BaBi$_3$ (space group No. 63) / r2SCAN+rVV10 / E$_{form}$: -0.54 eV atom⁻¹